Computed values

At the r2SCAN level, Sc5Pb3 [P63/mcm] shows an interband ε2 (0.5 eV) of 23, an interband ε2 (0.75 eV) of 18, an interband ε2 (1 eV) of 19, an interband ε2 (1.25 eV) of 22, an interband ε2 (1.5 eV) of 27 and an interband ε2 (2 eV) of 20. According to r2SCAN+U+rVV10, Fe2IrI8 [Cm, No. 8] has an energy of formation of -0.2 eV per atom. According to r2SCAN+rVV10, C6H16BrN [P21] has an elastic constant (C44) of 3.6 GPa, an elastic constant (C55) of 4.6 GPa, an elastic constant (C66) of 4.4 GPa, an elastic constant (C15) of 0.9 GPa, an elastic constant (C25) of -0.1 GPa and an elastic constant (C35) of -0.2 GPa. According to r2SCAN+rVV10, Y4BBr6 [C2/c] has a mean Bader charge (Y) of 1.79 e, a mean Bader charge (B) of -2.57 e and a mean Bader charge (Br) of -0.76 e. According to MACE-MPA-0 (machine-learned potential), Cs2NaAsBr2Cl4 [I4/mmm, No. 139] has an elastic Debye temperature of 176.0 K. At the r2SCAN level, InAl3Sb2As2 [P3m1, No. 156] shows a density of 4.465 g/cm³, a mean distance to the nearest neighbour of 2.578 Å, a lattice constant a of 4.242 Å, a lattice constant c of 14.06 Å and a mean distance from the Sb site to its 4 nearest neighbours of 2.674 Å. According to r2SCAN, the (310) surface of Fe2Be [I4/mcm] has a surface energy of 2.6 J/m². According to r2SCAN, Cr2GeC MAX phase(10-11) surface has a surface energy of 1.7 J/m². According to r2SCAN + SOC, electrons as charge carriers in KYS2 [R-3m, No. 166] has a Seebeck coefficient at 300 K (doping 1e+18 per cm³) of -541 μV/K, a Seebeck coefficient at 300 K (doping 1e+19 per cm³) of -344 μV/K, a Seebeck coefficient at 300 K (doping 1e+20 per cm³) of -161 μV/K and a Seebeck coefficient at 300 K (doping 1e+21 per cm³) of -45 μV/K. According to r2SCAN+rVV10, a tetragonal ZnGeAs2(101)/tetragonal CuInSe2(101) heterostructure, coincidence cell 2 (remark: this method missed its lab check) has a valence offset (film less substrate) of 0.11 eV and a conduction offset (film less substrate) of 0.69 eV. At the r2SCAN level, In2GaAl2N5 [I-4m2, No. 119] shows a mean electron mass of 0.17 electron masses. At the PBEsol level, V3Mo5 [P4/mmm, No. 123] (remark: doubtful: two programs disagree under PBEsol) shows a refractive index at 589 nm of 3.755, an extinction coefficient at 589 nm of 3.548 and an extinction coefficient at 193 nm of 2.644. At the r2SCAN level, V3Ga2N [P4132, No. 213] shows a calculated band gap of 0.0 eV. According to HSE06, a statistically disordered mixed crystal of HfxZr1−xSiO4 (x = 0.25) [I41/amd, No. 141] has a calculated band gap of 6.6 eV. At the r2SCAN level, YScO3(10-10) surface [P63cm, No. 185] (terminated by O over YScO, O and YScO3) shows a filled surface states above valence top of 0.21 eV and a tensile surface stress averaged over directions of 1.0 N/m. At the r2SCAN level, La2Pd6AuB [C2/m, No. 12] shows a shear modulus of 27.4 GPa, a Young's modulus of 75.6 GPa, a Poisson ratio of 0.38, a density of 9.81 g/cm³, a hydrostatic bulk modulus of 99.4 GPa and a universal anisotropy index of 4.6. According to r2SCAN, LaRu4P4 [P4/mmm] (remark: metallic, and in good metals electrons carry most of the heat) has a bulk over shear modulus of 2.82, a longitudinal sound speed of 5.43 km/s, a transverse sound speed of 2.67 km/s, a mean sound speed of 2.99 km/s, a Debye temperature of 341 K and a minimum lattice thermal conductivity of 0.87 W/(m K). According to HSE06, SnTa2O6 [Pnma, No. 62] has a calculated least direct gap of 3.10 eV and a calculated band gap with spin-orbit coupling of 2.87 eV. At the r2SCAN with HSE06 band edges level, Ru in contact with GaP(100) (remark: this method failed a lab check: a barrier's change between two contacts on one III–V crystal; this method failed a lab check: a barrier's change between two nitrides or other such compounds on Si or Ge) shows an electron barrier of 1.26 eV and a hole barrier of 0.973 eV. At the r2SCAN + SOC level, SbAsS3 [Pnma, No. 62] shows a undoped Seebeck coefficient (900 K) of -446 μV/K. According to r2SCAN + SOC, delafossite CuInO2 (remark: The undoped crystal's own electrons and holes change the coefficient by 10 μV/K or more up to 10¹⁹ per cm³ at 600 K and up to 10²⁰ at 900 K, and the second set's often at heavier doping and lower temperature too. Those values, of which some even have their sign reversed, hang on the gap, and on giving electrons and holes the same relaxation time. r2SCAN usually makes a gap too narrow. HSE06 gives these bands a gap of 1.68 eV) has a undoped conductivity over relaxation time (600 K) of 0.025 ×10¹⁸ per Ω m s and a undoped conductivity over relaxation time (900 K) of 0.35 ×10¹⁸ per Ω m s. According to r2SCAN, Ca3Pt2As4 [C2/m] has a mean Bader basin volume (Ca) of 13.8 Å³, a mean Bader basin volume (Pt) of 27.6 Å³ and a mean Bader basin volume (As) of 24.7 Å³. At the r2SCAN level, LiCdPaS4 [Imma, No. 74] shows a nearest neighbours (Li–S) of 2.49 Å, a nearest neighbours (Pa–S) of 2.61 Å and a nearest neighbours (Cd–S) of 2.67 Å. According to r2SCAN, Ca3Mg3Zn8 [Immm, No. 71] (remark: metallic, and in good metals electrons carry most of the heat) has a bulk over shear modulus of 1.76, a longitudinal sound speed of 4.62 km/s, a transverse sound speed of 2.62 km/s, a mean sound speed of 2.92 km/s, a Debye temperature of 319 K and a minimum lattice thermal conductivity of 0.74 W/(m K). According to r2SCAN+rVV10 shifted to the HSE06 gap, BaAg2SiSe4 [I222, No. 23] has a calculated onset above band gap of 1.36 eV, an onset of direct absorption at 10 per μm of 3.18 eV, a direct absorption at 589 nm of 0.27 per μm and an efficiency of an ideal solar cell 0.5 μm thick by direct absorption of 7.9 %. At the r2SCAN+rVV10 level, C12H11HgI2N9O [P-1] shows a calculated least direct gap with spin-orbit coupling of 2.69 eV. At the HSE06 level, MgMnCoPt [F-43m, No. 216] shows an elastic constant C44 of 64.04 GPa, a largest spin moment on one atom of 4.295 μB, a Poisson's ratio (Hill average) of 0.320, a longitudinal speed of sound in a polycrystal of 4.048 km/s, a transverse speed of sound in a polycrystal of 2.082 km/s and an elastic Debye temperature of 279.9 K. At the r2SCAN level, Co2NiCuBe3 [I4mm, No. 107] shows a density of 6.82 g/cm³, an energy above competing phases of 60 meV/atom, a cohesive energy of 4.40 eV/atom and a states at Fermi level of 0.38 per eV per atom. According to HSE06 + SOC, valence-band holes in LiNbO3-type PbZnO3 has a Seebeck coefficient at 300 K (doping 1e+18 per cm³) of 732 μV/K, a Seebeck coefficient at 300 K (doping 1e+19 per cm³) of 534 μV/K, a Seebeck coefficient at 300 K (doping 1e+20 per cm³) of 338 μV/K and a Seebeck coefficient at 300 K (doping 1e+21 per cm³) of 158 μV/K. At the r2SCAN level, Pb2HgSeTe2 [P1] shows a volume of 33 Å³ per atom. According to r2SCAN, Zr2Ir3PtSi4 [P-4m2, No. 115] has an energy of formation of -1.0 eV per atom. According to r2SCAN, Sc6Co2Pt [Immm, No. 71] (remark: metallic, and in good metals electrons carry most of the heat) has a bulk over shear modulus of 2.58, a longitudinal sound speed of 4.84 km/s, a transverse sound speed of 2.45 km/s, a mean sound speed of 2.74 km/s, a Debye temperature of 307 K and a minimum lattice thermal conductivity of 0.76 W/(m K).